Compound	Symmetry	Case	Theory	Result
AuAlS2	R-3m, no. 166	-	PBEsol on HSE06 bands with spin–orbit coupling	mean mobility of electrons over crystal directions at 300 K 486.6 cm2/V·s; in-plane (basal) electron mobility at 300 K 512.6 cm2/V·s; μ_e along c at 300 K 434.6 cm2/V·s; directionally averaged hole mobility at 300 K 48.68 cm2/V·s; hole mobility perpendicular to the c axis at 300 K 47.22 cm2/V·s; hole mobility along the c axis at 300 K 51.59 cm2/V·s
ordered Cd0.5Zn0.5S	P3m1, no. 156	+1% equibiaxial strain in (0001)	PBEsol on HSE06 bands with spin–orbit coupling	mean mobility of electrons over crystal directions at 300 K 355.5 cm2/V·s; electron mobility (strain-plane average, 300 K) 343.6 cm2/V·s; 300 K electron mobility, perpendicular to the plane of strain 379.4 cm2/V·s; directionally averaged hole mobility at 300 K 23.86 cm2/V·s; average hole drift mobility in the plane of strain at 300 K 26.64 cm2/V·s; out-of-plane hole mobility at 300 K (normal to the strain plane) 18.30 cm2/V·s
cooperite (PtS)	-	+2.25% shear, axes [001] and [100]	PBEsol on HSE06 bands with spin–orbit coupling	mean mobility of electrons over crystal directions at 300 K 385.0 cm2/V·s
LiCa2SbO	P4/mmm, no. 123	-	PBEsol on HSE06 bands with spin–orbit coupling	mean mobility of electrons over crystal directions at 300 K 272.2 cm2/V·s; in-plane (basal) electron mobility at 300 K 172.8 cm2/V·s; μ_e along c at 300 K 471.1 cm2/V·s; directionally averaged hole mobility at 300 K 269.4 cm2/V·s; hole mobility perpendicular to the c axis at 300 K 120.9 cm2/V·s; hole mobility along the c axis at 300 K 566.5 cm2/V·s
InGaAl2N4	R-3m	-	PBEsol on HSE06 bands with spin–orbit coupling	mean mobility of electrons over crystal directions at 300 K 466.1 cm2/V·s; in-plane (basal) electron mobility at 300 K 437.9 cm2/V·s; μ_e along c at 300 K 522.8 cm2/V·s; electron mobility (strain-plane average, 300 K) 437.9 cm2/V·s; 300 K electron mobility, perpendicular to the plane of strain 522.8 cm2/V·s; directionally averaged hole mobility at 300 K 53.60 cm2/V·s